Computed values

Calculations on CSn (P4_2/mnm, #136) with GGA-PBEsol yield a lowest optical phonon at the zone centre (negative if imaginary) of 45.46 cm⁻¹, a mean lattice thermal conductivity at 300 K of 118.0 W/(m K), a lattice thermal conductivity across the c axis at 300 K of 104.8 W/(m K), a lattice thermal conductivity along the c axis at 300 K of 144.4 W/(m K) and a mean lattice thermal conductivity at 300 K with a single isotope of each element of 151.9 W/(m K).
With GGA-PBEsol, we obtain for TaTiN2 (Pmn21) a lowest optical phonon at the zone centre (negative if imaginary) of 69.96 cm⁻¹.
With GGA-PBEsol, we obtain for Ga2Al3Sb5 (R3m) (at 4 GPa) a lowest optical phonon at the zone centre (negative if imaginary) of 32.17 cm⁻¹.
Calculations on Cu4Ti3 (I4/mmm, #139) (+2% biaxial strain in the (001) plane) with r²SCAN yield a lowest optical phonon at the zone centre (negative if imaginary) of 112.7 cm⁻¹.
Calculations on Ag2CdGeSe3Te (Cm, #8) (+0.8% biaxial strain in the (010) plane) with PET-OMat-S (machine-learned potential) yield a lowest optical phonon at the zone centre (negative if imaginary) of 28.58 cm⁻¹.
With DFT-LDA, we obtain for NiAgIn4 (P4/mmm) a lowest optical phonon at the zone centre (negative if imaginary) of 78.12 cm⁻¹.
With GGA-PBEsol, we obtain for Ag2AuMnS4 (I-42m, #121) (-0.5% biaxial strain in the (001) plane) a lowest optical phonon at the zone centre (negative if imaginary) of -47.43 cm⁻¹.
Calculations on Al3CoPt2 (P4/mmm, #123) (-0.75% uniaxial strain along [110]) with r²SCAN yield a lowest optical phonon at the zone centre (negative if imaginary) of 51.48 cm⁻¹.
Calculations on BaSc2Se6Sr (Cm, #8) (on the lattice of BaSrSc2Te6) with GGA-PBEsol yield a lowest optical phonon at the zone centre (negative if imaginary) of -56.01 cm⁻¹, a mean electronic relative permittivity of 6.142 and a long-wavelength refractive index (mean over directions) of 2.478.
With r²SCAN, we obtain for LiZnPO4 (I-4) (+0.5% uniaxial strain along [100]) a lowest optical phonon at the zone centre (negative if imaginary) of 172.6 cm⁻¹, a mean electronic relative permittivity of 2.593 and a long-wavelength refractive index (mean over directions) of 1.610.
Calculations on GeHfTe (P4/nmm, #129) with GGA-PBEsol yield a lowest optical phonon at the zone centre (negative if imaginary) of 77.32 cm⁻¹.
With r²SCAN, we obtain for Ba2CsI6Tl (R3, #146) a lowest optical phonon at the zone centre (negative if imaginary) of 23.36 cm⁻¹, a mean electronic relative permittivity of 3.144, a long-wavelength refractive index (mean over directions) of 1.773 and a birefringence (extraordinary less ordinary index) of -0.020.
With DFT-LDA, we obtain for ordered GeS0.5Te0.5 (R3m, #160) (at 2 GPa) a lowest optical phonon at the zone centre (negative if imaginary) of 50.10 cm⁻¹.
Calculations on PdSi2Zr (R-3m, #166) with PET-OMat-S (machine-learned potential) yield a lowest optical phonon at the zone centre (negative if imaginary) of 142.2 cm⁻¹.
With GGA-PBEsol, we obtain for Ga6InN4Sb3 (Cm, #8) a lowest optical phonon at the zone centre (negative if imaginary) of 34.59 cm⁻¹.
Calculations on C2CsCu (P4_2/mmc, #131) with GGA-PBEsol yield a lowest optical phonon at the zone centre (negative if imaginary) of 28.48 cm⁻¹, a mean electronic relative permittivity of 3.784 and a long-wavelength refractive index (mean over directions) of 1.945.
Calculations on ordered In0.25Al0.75Sb (R3m, #160) with r²SCAN yield a lowest optical phonon at the zone centre (negative if imaginary) of 35.25 cm⁻¹.
With r²SCAN, we obtain for AlGaS3 (Cc, #9) (+1.5% uniaxial strain along [001], other dimensions held) a lowest optical phonon at the zone centre (negative if imaginary) of 83.34 cm⁻¹, a mean electronic relative permittivity of 4.913 and a long-wavelength refractive index (mean over directions) of 2.217.
Calculations on As3In7P2Sb2 (R3m, #160) with PET-OMAD-S+D3(BJ) (machine-learned potential) yield a lowest optical phonon at the zone centre (negative if imaginary) of 20.85 cm⁻¹, a mean lattice thermal conductivity at 300 K of 4.973 W/(m K), a lattice thermal conductivity across the c axis at 300 K of 5.503 W/(m K), a lattice thermal conductivity along the c axis at 300 K of 3.912 W/(m K) and a mean lattice thermal conductivity at 300 K with a single isotope of each element of 4.980 W/(m K).
Calculations on Na2Se (P-3m1) with GGA-PBEsol yield a lowest optical phonon at the zone centre (negative if imaginary) of 90.51 cm⁻¹.
Calculations on Au4InSn3 (Pmm2, #25) with HSE yield a lowest optical phonon at the zone centre (negative if imaginary) of 32.01 cm⁻¹.
With optB88-vdW, we obtain for AgF4Rh (Cmmm, #65) a lowest optical phonon at the zone centre (negative if imaginary) of -69.75 cm⁻¹.
With SevenNet-0 (machine-learned potential), we obtain for NiPtF6 (R-3) (-1.5% biaxial strain in the (10-10) plane) a lowest optical phonon at the zone centre (negative if imaginary) of 131.6 cm⁻¹.
With SevenNet-0 (machine-learned potential), we obtain for Cs2NbO3F (I4mm) a lowest optical phonon at the zone centre (negative if imaginary) of -174.8 cm⁻¹.